Calculated properties

trigonal PtCuSb2 (space group P-3m1)
functional: PET-OMAD-S (machine-learned potential)
entropy at 298.15 K: 169.52 J/(mol K)

a-La0.56Al0.44O1.5
functional: r2SCAN+rVV10
remark: a learned potential made the glass
vibrational entropy at 300 K: 2.55 k_B per atom
zero-point energy: 67.2 meV atom⁻¹

amorphous Al75Ge20Zr5 oxide
functional: r2SCAN+rVV10
remark: a learned potential made the glass
vibrational entropy at 300 K: 1.73 k_B per atom
zero-point energy: 87.3 meV atom⁻¹

tetragonal MgPt2Al (space group P4/mmm)
functional: r2SCAN
min. optical phonon freq. at Γ (imag. as negative): 86.06 cm^-1
mean linear thermal expansivity at 300 K: 11.04 ×10⁻⁶ K⁻¹
mode-averaged Grüneisen parameter at T = 300 K: 2.240
isobaric heat capacity at 300 K: 94.28 J/(mol K)
entropy at 298.15 K: 128.40 J/(mol K)

orthorhombic Ca5Bi2Sb2 (space group Cmce)
functional: r2SCAN+rVV10
E_hull: 13 meV atom⁻¹
cohesive energy per atom: 3.51 eV atom⁻¹
density of states at the Fermi energy: 0.22 per eV per atom
γ_band: 4.68 mJ/(mol K²)
ρ: 5.13 g/cc
DFT+SOC formation energy: -1.085 eV atom⁻¹

tetragonal Ni9Zn2Sn (space group P4/mmm)
functional: r2SCAN
E_hull: 26 meV atom⁻¹
cohesive energy per atom: 4.11 eV atom⁻¹
density of states at the Fermi energy: 0.67 per eV per atom
γ_band: 18.8 mJ/(mol K²)
ρ: 9.32 g/cc
DFT+SOC formation energy: -0.103 eV atom⁻¹

Au3In2 with Zn on 6 of 12 Au sites
functional: r2SCAN
remark: it fails the test of stability
excess volume relative to the pure elements: 7.20 %
heat of formation: -0.162 eV/atom
E(compound) − E(competing phases): 0.097 eV/atom

hexagonal NaTaSe2 (space group P63/mmc), temperature: 300
functional: self-consistent phonons (a learned potential corrected by r2SCAN+rVV10, on DFT's structure as the potential relaxed it when warm)
SCPH phonon entropy Sph(300 K) from an ML potential with an r²SCAN correction: 127.2 J/(mol K)
onset temperature of phonon stability (SCPH, ML potential corrected to r²SCAN): 0.0 K
degree of anharmonicity σ at 300 K from SCPH with a machine-learned potential corrected to r2SCAN, neglecting zero-point vibrations: 0.15

FeB-type TiSi (space group Pnma), +3% [010]/[001] shear strain
functional: PBEsol+DMFT
Sommerfeld coefficient: 1.336 mJ/(mol K²)

WRh (space group P4/mmm)
functional: PBEsol+DMFT
Sommerfeld coefficient: 2.348 mJ/(mol K²)

tetragonal RhPt9Al2 (space group P4/mmm)
functional: r2SCAN
E_hull: 31 meV atom⁻¹
cohesive energy per atom: 5.78 eV atom⁻¹
density of states at the Fermi energy: 0.94 per eV per atom
γ_band: 26.5 mJ/(mol K²)
ρ: 17.83 g/cc
DFT+SOC formation energy: -0.451 eV atom⁻¹

orthorhombic BaB2Se6 (space group Cmce)
functional: r2SCAN
CV at 50 K: 81.0 J/(mol K)
CV at 100 K: 130.5 J/(mol K)
CV at 200 K: 172.8 J/(mol K)
CV at 298 K: 193.5 J/(mol K)
CV at 600 K: 215.1 J/(mol K)
CV at 1000 K: 220.5 J/(mol K)

monoclinic CuAg2Ni3O6 (space group C2/m)
functional: PBEsol+DMFT
Sommerfeld coefficient: 91.37 mJ/(mol K²)

Ru2CoSi (space group F-43m)
functional: PBEsol+DMFT
Sommerfeld coefficient: 93.80 mJ/(mol K²)

monoclinic RhBiAs (space group P21/c)
functional: r2SCAN
E_hull: 0.0 meV atom⁻¹
cohesive energy per atom: 3.94 eV atom⁻¹
density of states at the Fermi energy: 0.06 per eV per atom
γ_band: 0.42 mJ/(mol K²)
ρ: 10.2 g/cc
DFT+SOC formation energy: -0.379 eV atom⁻¹

Ba2Sr4Y3W6N18 (space group Immm)
functional: r2SCAN, harmonic
band-edge frequency ratio f_upper/f_lower of the first phononic bandgap calculated with r2SCAN (1 if no gap exists): 1
zero-point vibrational energy (ZPVE) from the r2SCAN meta-GGA: 61.1 meV atom⁻¹
r²SCAN-calculated S_vib at 298 K: 742 J/(mol K)

cubic MgLa3Mn (space group Pm-3m)
functional: PBEsol+DMFT
Sommerfeld coefficient: 16.500 mJ/(mol K²)

monoclinic Ba2SiO2S2 (space group P21/m)
functional: r2SCAN
CV at 50 K: 45.5 J/(mol K)
CV at 100 K: 88.2 J/(mol K)
CV at 200 K: 127.4 J/(mol K)
CV at 298 K: 144.9 J/(mol K)
CV at 600 K: 164.5 J/(mol K)
CV at 1000 K: 170.8 J/(mol K)

orthorhombic Ni5SnAs2 (space group Immm), (001) surface, 5.6 Å thick layer
functional: PBEsol+DMFT
Sommerfeld coefficient: 32.680 mJ/(mol K²)

ilmenite-type CuVO3 (space group R-3)
functional: r2SCAN+rVV10, quasi-harmonic to first order, at constant pressure, with the electrons' part, if any
heat capacity at constant pressure at 300 K (r2SCAN): 98.0 J/(mol K)

CrFe14Co (space group Cmmm)
functional: r2SCAN
E_hull: 20 meV atom⁻¹
cohesive energy per atom: 4.61 eV atom⁻¹
density of states at the Fermi energy: 0.50 per eV per atom
γ_band: 18.7 mJ/(mol K²)
ρ: 7.94 g/cc

orthorhombic Y6Ru5Rh (space group Cmmm)
functional: r2SCAN
E_hull: 21 meV atom⁻¹
cohesive energy per atom: 5.53 eV atom⁻¹
density of states at the Fermi energy: 0.56 per eV per atom
γ_band: 15.8 mJ/(mol K²)
ρ: 8.07 g/cc

a-La0.38Ti0.33Zr0.29O1.81
functional: r2SCAN+rVV10
remark: a learned potential made the glass
vibrational entropy at 300 K: 2.51 k_B per atom
zero-point energy: 64.2 meV atom⁻¹

tetragonal RhPt2Zn (space group P4/mmm)
functional: r2SCAN
E_hull: 37 meV atom⁻¹
cohesive energy per atom: 4.88 eV atom⁻¹
density of states at the Fermi energy: 0.71 per eV per atom
γ_band: 6.72 mJ/(mol K²)
ρ: 16.09 g/cc
DFT+SOC formation energy: -0.297 eV atom⁻¹